Calculated properties

We ran r²SCAN on BaAuZn2Ga (I4mm) and found that its volume is 22.2 Å³/atom. When I5 Li1 Sn2 (C2) is calculated with PBEsol, the bulk modulus is 14 GPa. We ran r²SCAN on Cs5 F6 K1 (C2/m) and found that its electron density of states mass is 0.45 m_e, its effective density of conduction states at 300 K is 7.5e+18 per cm³, its distance to the next conduction band is 0.98 eV, its hole mass is 3.3 m_e, its hole density of states mass is 10 m_e and its effective density of valence states at 300 K is 8.3e+20 per cm³. We ran PET-MAD-S 1.6 (machine-learned potential) on Cu1 Se2 Zr1 (P3̄m1) and found that its formation energy is -0.99 eV/atom. We ran r²SCAN on Ag2 Al5 (C2/m) and found that its resistivity at 300 K is 7.1 μΩ cm. We ran r²SCAN on Hf1 O4 Pd1 (P2/m) and found that its volume is 11.5 Å³/atom. When the point defect Si_N in N8 O6 P6 Sr3 (P3̄) (Wyckoff position 6g (0.03, 0.33, 0.39), in equilibrium with the host's decomposition products) is calculated with r2SCAN with HSE06 band edges, the formation energy with Fermi level at valence band top (charge +3) is 2.33 eV, the formation energy with Fermi level at valence band top (charge +2) is 2.88 eV, the formation energy with Fermi level at valence band top (charge +1) is 4.01 eV, the formation energy with Fermi level at valence band top (charge 0) is 6.59 eV and the formation energy with Fermi level at valence band top (charge -1) is 9.72 eV. When tetragonal YC₂ is calculated with r²SCAN, the rms displacement along one axis at 0 K (Y) is 0.039 Å and the rms displacement along one axis at 0 K (C) is 0.060 Å.